Calculated properties

compound	space group	case	functional	remark	result
cubic barium disilicide	-	+0.75% biaxial strain in the (001) plane	SevenNet-0 (machine-learned potential)	-	strain energy Es -0.008 meV/atom; mean in-plane stress (negative in compression) -0.011 GPa
ordered Mg0.4Cd0.6S	Imm2, orthorhombic	+2% biaxial strain in the (100) plane	DFT-r2SCAN	-	strain energy Es 5.701 meV/atom; mean in-plane stress (negative in compression) 1.888 GPa
LiH4PCO3	P21/c, monoclinic	+2.4% uniaxial strain along [010], other dimensions held	r2SCAN+D3(BJ)	-	strain energy Es 0.734 meV/atom; uniaxial stress σ (positive in tension) 1.132 GPa
Hf3Ti2Se9Te	P3m1	-1.5% uniaxial strain along [11-20]	r2SCAN+D3(BJ)	-	strain energy Es 2.130 meV/atom; uniaxial stress σ (positive in tension) -1.736 GPa
CdCsLaTe3	Cmcm, orthorhombic	-0.75% uniaxial strain along [100]	PET-OMat-S (machine-learned potential)	-	strain energy Es 0.260 meV/atom; uniaxial stress σ (positive in tension) -0.265 GPa
Ga2PoS4	I4/m, tetragonal	+3.6% biaxial strain in the (001) plane, other dimensions held	DFT-r2SCAN	-	strain energy Es 7.117 meV/atom; mean in-plane stress (negative in compression) 1.161 GPa
AgCuHgSnTe4	I-4, tetragonal	-3% uniaxial strain along [100]	DFT-r2SCAN	-	strain energy Es 2.559 meV/atom; uniaxial stress σ (positive in tension) -0.810 GPa
GeSi2	I-4m2, tetragonal	-3% biaxial strain in the (001) plane, other dimensions held	DFT-PBEsol	-	strain energy Es 25.50 meV/atom; mean in-plane stress (negative in compression) -6.888 GPa
ordered AlAs0.8Sb0.2	Imm2, orthorhombic	+2.4% biaxial strain in the (001) plane	DFT (LDA)	-	strain energy Es 8.228 meV/atom; mean in-plane stress (negative in compression) 2.300 GPa
Au2CaGa2Sr	P-3m1, trigonal	-3% uniaxial strain along [0001], other dimensions held	DFT-PBEsol	-	strain energy Es 4.226 meV/atom; uniaxial stress σ (positive in tension) -2.076 GPa
CGa2S	I-42d, tetragonal	-3.6% biaxial strain in the (100) plane, other dimensions held	DFT (LDA)	-	strain energy Es 39.11 meV/atom; mean in-plane stress (negative in compression) -11.92 GPa
AlIrLi2O4	P2/m, monoclinic	+2% biaxial strain in the (100) plane	vdW-DF-cx	-	strain energy Es 8.472 meV/atom; mean in-plane stress (negative in compression) 7.311 GPa
rhombohedral Sb	R-3m	-1% biaxial strain in the (11-20) plane	SevenNet-l3i5 (machine-learned potential)	-	strain energy Es 1.214 meV/atom; mean in-plane stress (negative in compression) -0.611 GPa
Be4HgS5	I-4m2, tetragonal	-2% uniaxial strain along [110]	DFT-r2SCAN	-	strain energy Es 1.925 meV/atom; uniaxial stress σ (positive in tension) -1.855 GPa
zinc(II) sulfide	P63mc, hexagonal	+1.5% uniaxial strain along [1-100]	DFT-r2SCAN	-	strain energy Es 1.435 meV/atom; uniaxial stress σ (positive in tension) 1.612 GPa
H2NNa	P-421m, tetragonal	-1.5% biaxial strain in the (001) plane	PET-OMat-S+D3(BJ) (machine-learned potential)	-	strain energy Es 0.913 meV/atom; mean in-plane stress (negative in compression) -1.012 GPa
Si2Sn	P3m1, trigonal	+3.6% biaxial strain in the (0001) plane, other dimensions held	DFT-PBEsol	-	strain energy Es 29.42 meV/atom; mean in-plane stress (negative in compression) 5.100 GPa
AlB2-type niobium diboride	P6/mmm, hexagonal	+3.6% biaxial strain in the (10-10) plane, other dimensions held	MACE-MPA-0 (machine-learned potential)	-	strain energy Es 48.72 meV/atom; mean in-plane stress (negative in compression) 21.70 GPa
AlGa3Mg2O8	R3m, rhombohedral	-0.75% biaxial strain in the (0001) plane	DFT-r2SCAN	-	strain energy Es 1.472 meV/atom; mean in-plane stress (negative in compression) -3.165 GPa
CdCu4O6Sr	Pmm2, orthorhombic	+3.6% biaxial strain in the (001) plane, other dimensions held	DFT-PBEsol	doubtful: two programs disagree under PBEsol	strain energy Es 28.64 meV/atom
B3 magnesium selenide	-	+2.4% biaxial strain in the (111) plane	DFT-PBEsol	-	strain energy Es 7.436 meV/atom; mean in-plane stress (negative in compression) 1.891 GPa
2H-ScCuO2	P63/mmc	+1.5% uniaxial strain along [0001], other dimensions held	rigid-ion Morse (force field)	-	strain energy Es 4.419 meV/atom; uniaxial stress σ (positive in tension) 7.224 GPa
2H-SnS2	P-3m1	+0.75% shear strain between [1-100] and [0001]	PET-MAD-S 1.6+D3(BJ) (machine-learned potential)	-	strain energy Es 0.061 meV/atom; τ_shear 0.095 GPa
Ca6LiN3Na2Se3	C2/m, monoclinic	+1.5% biaxial strain in the (100) plane	DFT-PBEsol	-	strain energy Es 3.477 meV/atom; mean in-plane stress (negative in compression) 1.908 GPa
Ge2Si	I41/amd, tetragonal	+2% biaxial strain in the (110) plane, other dimensions held	GFN1-xTB (tight binding)	-	strain energy Es 9.013 meV/atom; mean in-plane stress (negative in compression) 2.891 GPa
ClHOSr	P63mc, hexagonal	+2.25% biaxial strain in the (11-20) plane	DFT-PBEsol	-	strain energy Es 3.325 meV/atom; mean in-plane stress (negative in compression) 1.421 GPa
AgCd2InS4	I-42m, tetragonal	-1.5% biaxial strain in the (001) plane	DFT-PBEsol	-	strain energy Es 1.666 meV/atom; mean in-plane stress (negative in compression) -0.739 GPa
SC16 GaAs	Pa-3	-3% uniaxial strain along [111]	rSCAN	-	strain energy Es 7.553 meV/atom; uniaxial stress σ (positive in tension) -3.825 GPa
HIMnO	Pmc21, orthorhombic	-3% biaxial strain in the (010) plane, other dimensions held	DFT-r2SCAN	doubtful	strain energy Es 10.41 meV/atom
Li4O5U	I4/m, tetragonal	+2.25% biaxial strain in the (001) plane, other dimensions held	MACE-MPA-0 (machine-learned potential)	-	strain energy Es 5.188 meV/atom; mean in-plane stress (negative in compression) 3.277 GPa
calcium orthostannate	Pbam, orthorhombic	+3% biaxial strain in the (001) plane	DFT-r2SCAN	-	strain energy Es 18.06 meV/atom; mean in-plane stress (negative in compression) 7.353 GPa
ordered Sr0.5Ca0.5O	R-3m, rhombohedral	-1% biaxial strain in the (0001) plane	PET-OMat-S+D3(BJ) (machine-learned potential)	-	strain energy Es 1.933 meV/atom; mean in-plane stress (negative in compression) -2.033 GPa